Crystal; Space group; Method; Remark; K/G; P-wave velocity VP [km s⁻¹]; Transverse sound velocity [km s⁻¹]; Average sound velocity [km s⁻¹]; T_Debye [K]; Lower limit of lattice thermal conductivity [W/(m K)]
MgNi₂Bi₄; Cmcm, orthorhombic; r2SCAN+rVV10; metallic, and in good metals electrons carry most of the heat; 2.07; 2.68; 1.45; 1.62; 167; 0.37